Q: What does r2SCAN meta-GGA give for In3GeBi (P2_1/m, monoclinic)?
A: The average volume per atom is 27 Å^3/atom.

Task: estimate the DD-RSH-CAM result for zinc-blende beryllium telluride.
Answer: computed smallest valence-to-conduction band gap at the same k-point 4.656 eV
Experiment gives it a smallest direct gap of 4.1 eV (zinc blende, 300 K, optical reflection).

Task: estimate the r²SCAN+rVV10 result for SrCdBiI (R-3m, rhombohedral).
Answer: d_NN(Cd–Bi) 2.96 Å and d_NN(Sr–I) 3.29 Å

Task: estimate the r2SCAN meta-GGA result for Mg2Y3Sn (P-3m1, trigonal).
Answer: compression modulus 53 GPa

Task: estimate the r²SCAN+rVV10 result for Cd4ZnS5 (R3m, rhombohedral).
Answer: shear modulus G 18 GPa and Young's modulus E 49 GPa

Task: estimate the PET-OMAD-S (machine-learned potential) result for SiGe7 (P-4m2) (-2% uniaxial strain along [110]).
Answer: lowest Γ-point phonon frequency excluding acoustic modes (imaginary reported as negative) 66.34 cm-1

Q: What does r²SCAN+rVV10 give for RbYGeSe3 (P21/m)?
A: The average volume per atom is 30 Å^3/atom.

Task: estimate the MACE-MPA-0 (machine-learned potential) result for Ga2SbS4 (I4/m, tetragonal) (+0.8% biaxial strain in the (001) plane).
Answer: average volume per atom 26 Å^3/atom

Q: What does HSE06 hybrid DFT give for AlAsO3 (Pnma)?
A: The computed min. direct gap is 5.00 eV, the computed energy gap including spin-orbit interaction is 4.89 eV, the density is 5.08 g/cm^3 and the energy above the convex hull of competing phases is 277 meV per atom.

Q: What does r²SCAN+rVV10 give for the 121Sb Mössbauer spectrum of Rb4FeSbCl12 (P4/mmm, tetragonal)?
A: The δ(Sb) relative to InSb is 4.50 mm/s, the Sb Mössbauer quadrupole coupling constant e²qQ is 0.21 mm/s, the principal component of the electric field gradient at the antimony site is -0.47 ×10²¹ V/m² and the asymmetry parameter η of the Sb EFG tensor is 0.00.

Q: What does r2SCAN meta-GGA give for HfPtGa6 (R-3m)?
A: The real dielectric function ε_1(633 nm) is 9.0 and the imaginary relative permittivity (2nk) at 633 nm is 29.

Task: estimate the r2SCAN meta-GGA result for the (100) surface plane of Ca5Ga6O14 (Cmc2_1, orthorhombic) (outermost layer 2 O, subsurface CaGa and, on the other side, outermost layer CaGa2O4, subsurface 2 O).
Answer: average surface energy of the two slab faces 1.31 J m⁻², filled surface-state position with respect to the VB maximum 1.21 eV, bulk CBM minus lowest unoccupied surface-state energy 0.21 eV and mean surface stress (f_xx + f_yy)/2 (tension positive) -0.9 N/m

Task: estimate the r²SCAN+U result for Tl2FeIrO6 (R-3, rhombohedral).
Answer: magnetic moment per atom 0.0 μB per atom

Q: What does HSE06 hybrid DFT give for Hf2ZrSiSe8 (P-42m, tetragonal)?
A: The computed smallest valence-to-conduction band gap at the same k-point is 0.999 eV and the median of the optical transition energies is 4.412 eV.

Q: What does DFT (PBEsol) give for Mn2W (C2/m, monoclinic)?
A: The lowest Γ-point phonon frequency excluding acoustic modes (imaginary reported as negative) is 118.8 cm-1.

Task: estimate the r²SCAN+rVV10 result for TlCuTe (P-6m2, hexagonal).
Answer: Fermi-level density of states 0.16 per eV per atom